DFT results

CrO2Pt (C2/m, No. 12) / CHGNet 0.3.0 (machine-learned potential) (remark: doubtful) / unit cell volume 93.80 Å³ / number of formula units Z 2 / volume per atom 11.72 Å³
antiperovskite AlCTi3 / GGA-PBEsol / unit cell volume 70.98 Å³ / number of atoms in the cell 5 / volume per atom 14.20 Å³
La2O2(O2) (C2/m) / r2SCANh / unit cell volume (Z = 2) 185.3 Å³
PtLi3Sn4 (P2/m) / GGA-PBEsol / unit cell volume (8 atoms) 170.6 Å³ / volume per atom 21.32 Å³
zinc-blende CdSe (F-43m) / DFT-LDA / unit cell volume 215.2 Å³ / number of formula units Z 4 / volume per atom 26.89 Å³
HfMgPtZn (P42/mmc, No. 131) / GGA-PBEsol / unit cell volume (8 atoms) 134.1 Å³
AuGa3Mg2 (Pmm2, No. 25) / HSE12+SOC / unit cell volume 110.6 Å³ / number of atoms in the cell 6
Al2LuMg3N3O3 (C2/m, No. 12) / HSE / unit cell volume (Z = 2) 235.5 Å³ / volume per atom 9.812 Å³
ordered Sn0.25Si0.75 (P2/m, No. 10) / CHGNet 0.3.0 (machine-learned potential) / unit cell volume 190.2 Å³ / number of atoms in the cell 8
Nb2O9Sr4 (P21/c, No. 14) / HSE / unit cell volume (60 atoms) 863.4 Å³
BiGe2Sr (P4/mmm, No. 123) / r²SCAN / unit cell volume 102.8 Å³ / number of formula units Z 1
AgTi2 (I4/mmm, No. 139) / LAK / unit cell volume 108.4 Å³ / number of atoms in the cell 6 / volume per atom 18.06 Å³
C15H9N3O2 (P-1) / r2SCAN+rVV10 / unit cell volume 548.7 Å³ / number of formula units Z 2
Cd2Cs2SnTe4 (C2/m, No. 12) / PET-OMAD-S (machine-learned potential) / unit cell volume (Z = 2) 661.9 Å³
Ag2InZn (R3m, No. 160) / r²SCAN / unit cell volume (hexagonal axes) 232.5 Å³ / number of atoms in the cell 12 / volume per atom 19.37 Å³
SrMgSbH (P3m1) / r²SCAN / unit cell volume (Z = 1) 94.75 Å³
Cu8Ga (I4/mmm, No. 139) / HSEsol / unit cell volume (Z = 2) 211.8 Å³
AuNTh (P4/nmm, No. 129) / r²SCAN / unit cell volume 121.9 Å³ / number of formula units Z 2
zinc-blende indium antimonide (F-43m, No. 216) / r²SCAN / unit cell volume 281.8 Å³ / number of atoms in the cell 8
RuTi3 (P4/mmm, No. 123) / PET-OMat-S (machine-learned potential) / unit cell volume (4 atoms) 63.50 Å³ / volume per atom 15.88 Å³
AlCu4Ti (Cmmm, No. 65) / r²SCAN / unit cell volume (Z = 2) 151.8 Å³ / volume per atom 12.65 Å³
Mg4PdHg2 (R-3m) / HSE / unit cell volume (hexagonal axes) 431.8 Å³ / number of formula units Z 3
CGaMg3 (Pm-3m, No. 221) / r²SCAN / unit cell volume 83.78 Å³ / number of atoms in the cell 5 / volume per atom 16.76 Å³
CsCl-type AuTi / GGA-PBE / unit cell volume (Z = 1) 35.04 Å³
Bi2MgO8Pb (Imm2, No. 44) / r²SCAN / unit cell volume (Z = 2) 315.4 Å³ / volume per atom 13.14 Å³
Hg5MgS3Se3 (P3m1, No. 156) / PET-OMat-S (machine-learned potential) / unit cell volume 338.7 Å³ / number of formula units Z 1
AlAsBiIn (Pmm2, No. 25) / GGA-PBE / unit cell volume 125.8 Å³ / number of atoms in the cell 4 / volume per atom 31.46 Å³
Ga12Mn (Im-3m, No. 229) / r²SCAN / unit cell volume 458.4 Å³ / number of atoms in the cell 26
Au2Sc (I4/mmm, No. 139) / GGA-PBEsol / unit cell volume 107.0 Å³ / number of formula units Z 2
polar orthorhombic zirconia / GGA-PBEsol / unit cell volume 134.8 Å³ / number of formula units Z 4
Se4Sn2TaTe2 (P3m1, No. 156) / HSE06+D3(BJ) / unit cell volume 222.4 Å³ / number of atoms in the cell 9 / volume per atom 24.71 Å³
Ag3IrNiRu2 (Cm, No. 8) / r²SCAN / unit cell volume 210.0 Å³ / number of formula units Z 2